rev-vdW-DF2 predicts that TaWTe2 [P-6] has a unit cell volume (Z = 3) of 332.4 Å³.

r2SCAN meta-GGA predicts that TiHg3GeF10 [P2_1] has a unit cell volume of 507.6 Å³ and a number of formula units Z of 2.

SevenNet-l3i5 (machine-learned potential) predicts that rhombohedral perovskite lanthanum aluminate has a conventional cell volume (hexagonal axes, 30 atoms) of 334.4 Å³ and a volume per atom of 11.15 Å³.

r²SCAN+rVV10 predicts that C8H15N3O3S [P-1] has a unit cell volume (Z = 2) of 532.2 Å³.

r2SCAN meta-GGA gives MgTa2O6 (magnesium tantalate) [C2/m] a conventional cell volume (18 atoms) of 222.4 Å³.

DFT (PBEsol) predicts that CdZnMgSe2Te [P1] has a volume of the conventional unit cell of 328.3 Å³, a number of atoms in the cell of 12 and a volume per atom of 27.36 Å³.

PET-OMat-S (machine-learned potential) predicts that InScN2 [I-42d] has a unit cell volume of 245.9 Å³, a number of formula units Z of 4 and a volume per atom of 15.37 Å³.

r²SCANh gives pyrite-type SiAs2 [Pa-3] a conventional cell volume (Z = 4) of 219.4 Å³ and a volume per atom of 18.28 Å³.

BLYP gives hexagonal close-packed silver a volume of the conventional unit cell of 38.92 Å³ and a number of atoms in the cell of 2.

DFT (PBE) predicts that TmLa6VNi2 [P4/mbm] has a unit cell volume of 565.4 Å³ and a number of formula units Z of 2.

HSE06 hybrid DFT gives Cs2Li4MoO6 [P-3m1] a volume of the unit cell (Z = 1) of 171.0 Å³.

r2SCAN meta-GGA gives Sc2TaPd9 [P4/mmm] a cell volume of 186.0 Å³ and a number of atoms in the cell of 12.

DFT (PBEsol) predicts that Sn2Ag3Ni3 [Pmm2] has a unit cell volume of 121.9 Å³, a number of atoms in the cell of 8 and a volume per atom of 15.24 Å³.

GFN1-xTB (tight binding) gives InGaP2 [P3m1] a volume of the conventional unit cell of 193.1 Å³ and a number of atoms in the cell of 8.

r²SCAN+U gives VCrO2 [P2/c] a volume of the conventional unit cell of 190.9 Å³ and a number of formula units Z of 4.

DFT (PBE) predicts that InAlAg2Te4 [C2] has a unit cell volume of 531.3 Å³, a number of formula units Z of 2 and a volume per atom of 33.21 Å³.

PET-MAD-S 1.6 (machine-learned potential) predicts that In3Cs [I-4m2] has a cell volume V (Z = 6) of 846.9 Å³.

rSCAN predicts that PdV6Sb [Pm-3] has a volume of the conventional unit cell (Z = 1) of 114.9 Å³ and a volume per atom of 14.36 Å³.

r2SCAN meta-GGA predicts that GaPdRhTi [F-43m] has a volume of the conventional unit cell of 233.0 Å³, a number of formula units Z of 4 and a volume per atom of 14.56 Å³.

DFT (PBEsol) gives CuAuLaCa [F-43m] a unit cell volume (Z = 4) of 373.6 Å³ and a volume per atom of 23.35 Å³.

r2SCAN meta-GGA predicts that TiO2(B) [C2/m] has a unit cell volume (Z = 8) of 286.8 Å³.

r2SCAN meta-GGA predicts that Li3Cu3V2Se8 [R3m] has a conventional cell volume (hexagonal axes) of 1177 Å³ and a number of atoms in the cell of 48.

r2SCAN meta-GGA predicts that Co2AgTa [P4/mmm] has a cell volume V of 55.00 Å³ and a number of atoms in the cell of 4.

r2SCAN meta-GGA predicts that MgH2OCl2 [Pnma] has a cell volume of 363.3 Å³, a number of atoms in the cell of 24 and a volume per atom of 15.14 Å³.

PET-MAD-S 1.6 (machine-learned potential) predicts that Li3H2At [I4/mmm] has a conventional cell volume (Z = 2) of 183.2 Å³ and a volume per atom of 15.27 Å³.

SCAN+rVV10 predicts that Zn5S2Te3 [I-4m2] has a unit-cell volume of 483.2 Å³, a number of formula units Z of 2 and a volume per atom of 24.16 Å³.

r2SCAN meta-GGA predicts that BaAuBH4 [R3m] has a unit cell volume (hexagonal axes) of 344.4 Å³ and a number of atoms in the cell of 21.

r²SCAN+rVV10 predicts that SnK2Te3 [Cmce] has a volume of the conventional unit cell of 1715 Å³ and a number of atoms in the cell of 48.

DFT (PBEsol) gives MgF2 (magnesium fluoride) [P3_121] a volume of the unit cell of 196.7 Å³ and a number of formula units Z of 3.

DFT (PBEsol) predicts that VEuSe4 [I4_1/amd] has a volume of the unit cell (24 atoms) of 673.1 Å³.

r2SCAN meta-GGA gives HfTi2N3 [Immm] a volume of the unit cell of 123.4 Å³, a number of formula units Z of 2 and a volume per atom of 10.28 Å³.

MS1 gives InCuC4N4 [P-43m] a unit-cell volume of 223.4 Å³ and a number of formula units Z of 1.